Within r²SCAN, hexagonal Tc3Ru (space group P6_3/mmc) is found to have a shortest Tc–Tc distance of 2.67 Å and a shortest Tc–Ru bond length of 2.69 Å. Within r²SCAN, Mg2ScSbO6 (space group R-3) is found to have a formation energy of -2.71 eV/atom. Within mBEEF, tetragonal HfTi5Ga4 (space group P4/m) (on the lattice of HfTi5Si4) is found to have a density of states within about 0.2 eV of the Fermi energy of 1.170 states/eV per atom. Within r²SCAN+rVV10, triclinic C17H16Br2N2 (space group P-1) is found to have a formation energy of -0.02 eV/atom. The (11-1) surface of CuAlTeS (space group Cc) (ending in S over Al, from the bulk band edges) was studied in r²SCAN, where its E_vac − E_VBM equals 5.13 eV. Within GGA-PBEsol, rhombohedral LiMgSeCl (space group R3m) is found to have a lowest zone-center optical phonon frequency (negative if imaginary) of 64.71 cm⁻¹, a mean phonon thermal conductivity κph at a temperature of 300 K of 4.954 W/(m·K), a lattice contribution to the thermal conductivity normal to the c axis at room temperature of 5.514 W/(m·K), a c-axis lattice thermal conductivity at room temperature of 3.834 W/(m·K), an average lattice thermal conductivity of the isotopically pure crystal at room temperature of 5.079 W/(m·K) and an orientationally averaged electronic relative permittivity εr,∞ of 3.539. A neutral Sc vacancy in ScZrZn2 (space group Fm-3m) (32-atom cell) was studied in HSE, where its density of states within about 0.4 eV of the Fermi energy equals 0.613 states/eV per atom. CaMnGe3 (space group P63/mmc) was studied in r²SCAN, where its ⟨V_Bader⟩(Ca) equals 13.4 Å3, its ⟨V_Bader⟩(Mn) equals 12.3 Å3 and its ⟨V_Bader⟩(Ge) equals 22.4 Å3. Within r²SCAN, Ba2RuIrO6 (space group R-3m) is found to have an n-type DOS effective mass of 13 mₑ, a Nc at room temperature of 1.2e+21 cm^-3, an energy separation to the next conduction band of the same spin of 0.02 eV, a hole effective mass mh* of 1.5 mₑ, a mdh* of 4.7 mₑ and an effective density of states in the valence band at room temperature of 2.5e+20 cm^-3. Within r²SCAN, tetragonal Ti2TcGa (space group P4/mmm) is found to have a ⟨V_Bader⟩(Ti) of 10.3 Å3, a ⟨V_Bader⟩(Tc) of 20.8 Å3 and a ⟨V_Bader⟩(Ga) of 19.2 Å3. Within r²SCAN, orthorhombic Cu3CrTe2S2 (space group Cmm2) is found to have a shear elastic modulus of 19.2 GPa, a Young modulus of 49.3 GPa, a Poisson ratio of 0.28, a density ρ of 5.19 g/cm³, an inverse volume compressibility of 37.6 GPa and a universal elastic anisotropy index of 0.18. tetragonal Ca2ZnGe2O7 (space group P-42_1m) was studied in r²SCAN, where its shortest Ge–O bond length equals 1.72 Å, its shortest Zn–O bond length equals 1.93 Å and its shortest Ca–O bond length equals 2.40 Å. tetragonal Na2MnGe2Se6 (space group I4/mcm) was studied in GGA-PBE, where its formation energy equals -0.57 eV/atom. Interstitial H in Li2CdSiS4 (space group Pmn21) was studied in r²SCAN with HSE06 band edges, where its (1+/1−) level relative to the valence band maximum equals 2.55 eV and its (1+/1−) level's depth below the conduction band minimum equals 1.32 eV. Within r²SCAN, orthorhombic PuOsH5 (space group Cmcm) is found to have a hole effective mass along [100] of 5.5 mₑ and a hole mass parallel to the c-axis of 29 mₑ. trigonal Ca4Ta2O9 (space group P-3c1) was studied in r²SCAN, where its formation energy equals -3.33 eV/atom.